Crystal & Symmetry & Theory & Superconducting temperature by anisotropic Eliashberg theory in r2SCAN [K] \\
\hline
Zr$_{6}$RuBiSe & P$\bar{6}$, No. 174 & anisotropic Eliashberg theory in r2SCAN & 2.5 \\
Zr$_{2}$MoTc$_{3}$ & R$\bar{3}$m, No. 166 & anisotropic Eliashberg theory in r2SCAN & 8.7 \\
RaBaBi & I4/mmm, No. 139 & anisotropic Eliashberg theory in r2SCAN & 0.0 \\
LaTlPb2 & P4/mmm & anisotropic Eliashberg theory in r2SCAN & 0.1 \\
Nb12SnGeSb2 & Fm-3 & anisotropic Eliashberg theory in r2SCAN & 18.6 \\
Ac$_{3}$Ir & P$\bar{3}$m1, No. 164 & anisotropic Eliashberg theory in r2SCAN & 2.1 \\
Li$_{2}$CuAl & F$\bar{4}$3m, No. 216 & anisotropic Eliashberg theory in r2SCAN & 0.2 \\
RaAgO2 & P4/mmm & anisotropic Eliashberg theory in r2SCAN & 0.3 \\
Ti$_{2}$InH$_{2}$ & I4/mmm, No. 139 & anisotropic Eliashberg theory in r2SCAN & 0.2 \\
ScTi$_{2}$AlC & P4/mbm, No. 127 & anisotropic Eliashberg theory in r2SCAN & 0.2 \\
TcBe$_{2}$ & Fd$\bar{3}$m, No. 227 & anisotropic Eliashberg theory in r2SCAN & 1.8 \\
Nb$_{2}$GeB$_{2}$ & P6$_{3}$/mmc, No. 194 & anisotropic Eliashberg theory in r2SCAN & 0.4 \\